First-principles data

Crystal & Space group & Case & Theory & Remark & Result \\
\hline
uranium molybdenum oxide (UMoO6) & No. 14 & - & r²SCAN & - & elastic tensor component C44 22.7 GPa; elastic tensor component C55 31.0 GPa; elastic tensor component C66 11.1 GPa; elastic tensor component C15 -5.0 GPa; elastic tensor component C25 4.9 GPa; elastic tensor component C35 -6.4 GPa \\
InAl2SbAs2 & No. 156 & - & GGA-PBEsol & - & G_VRH 30.65 GPa; Young's modulus (Voigt–Reuss–Hill average) 78.39 GPa; stiffness matrix element C11 105.0 GPa; stiffness matrix element C12 38.28 GPa; stiffness matrix element C13 32.76 GPa \\
strontium palladium ruthenium germanide (SrPdRuGe2) & No. 119 & on the lattice of SrNiRuGe2 & HSE & - & electronic density of states near the Fermi level (within about 0.2 eV) 0.227 states/eV per atom \\
Pd7SnAs2Te2 & I4/mmm & - & r²SCAN & - & occupation n_4d per Pd atom 9.2; centre of gravity of the occupied Pd 4d states with respect to the Fermi energy -3.50 eV; occupation n_5s per Sn atom 1.4; centre of gravity of the occupied Sn 5s states with respect to the Fermi energy -7.99 eV; occupation n_5p per Sn atom 2.6; centre of gravity of the occupied Sn 5p states with respect to the Fermi energy -4.38 eV \\
Hf2STe3 & Pm & As substituting for Te (site 2 of 3), 1 in 12 & r²SCAN & doubtful: it includes the strain energy of another functional's geometry & energy of substitution 1.1 eV \\
FeIn(AsO4)2 & I-4m2 & - & r2SCAN+U & - & per-axis rms displacement of Fe atoms from equilibrium at 298 K 0.080 Å; per-axis rms displacement of In atoms from equilibrium at 298 K 0.066 Å; per-axis rms displacement of As atoms from equilibrium at 298 K 0.064 Å; per-axis rms displacement of O atoms from equilibrium at 298 K 0.093 Å \\
ThRu3C & Pm-3m & - & r²SCAN & - & crystal density 12.18 g/cm3; energy above the convex hull of competing phases -38 meV per atom; cohesive energy (E_coh) 6.78 eV atom⁻¹; density of states at the Fermi level 0.38 per eV per atom \\
potassium scandium chromium sulfide (K3ScCr2S6) & No. 12 & - & r²SCAN & - & theoretical E_g (direct) 2.01 eV \\
CrMnCoGe & F-43m & - & r2SCAN + spin-orbit coupling & - & Cr orbital moment for magnetization along the a axis -0.007 Bohr magnetons; Mn orbital moment for magnetization along the a axis 0.009 Bohr magnetons; Co orbital moment for magnetization along the a axis 0.042 Bohr magnetons \\
thallium zinc gallium chloride (TlZnGaCl4) & No. 11 & - & r2SCAN+rVV10 & - & energy above the hull (EAH) 65 meV per atom; cohesive energy (E_coh) 2.95 eV atom⁻¹; crystal density 4.29 g/cm3; DFT+SOC formation energy -1.160 eV atom⁻¹ \\
Ni-Zn-Al compound NiZn2Al & No. 194 & - & r²SCAN & - & unscreened Drude plasma frequency ħω_p 6.59 eV; minimum unscreened ħω_p over polarizations 5.68 eV; position of the lowest plasmon resonance 15.73 eV; solar absorptance at zero transmittance 40 %; daylight transmittance of a 10 nm film 26 %; hyperbolic bandwidth 0.00 eV \\
SrZrF6 & P312 & - & GGA-PBEsol & - & K_0 19 GPa \\
LiNd3CuHf(SO4)4(TeO3)4 & No. 1 & - & r2SCAN+U & 4f levels left out & theoretical energy gap 2.8 eV \\
HfAt2O7 & No. 63 & - & r2SCAN shifted to the HSE06 gap + spin-orbit coupling & - & n (E ∥ a, λ = 589 nm) 2.12; refractive index along the b axis at 589 nm 2.74; index of refraction along c at a wavelength of 589 nm 2.36 \\
SrGeSe3 & P21/c & - & r2SCAN+rVV10 & - & first-neighbor distance r(Ge–Se) 2.34 Å; first-neighbor distance r(Sr–Se) 3.18 Å \\
MnIrCoAl & P4/nmm & +2.4% uniaxial strain along [001], other dimensions held & MS-B86bl & - & electronic density of states near the Fermi level (within about 0.2 eV) 0.628 states/eV per atom; electron spin polarization in an energy window around E_F 66.91 %; largest local spin magnetic moment μ_spin 3.225 Bohr magnetons \\